r2SCAN+rVV10 with HSE06 band edges gives F on Se's site in AgIn2PSe2 (I-4m2) (in the growth that favours it most) a formation energy ΔE_f with the Fermi level at the center of the bandgap of 1.14 eV.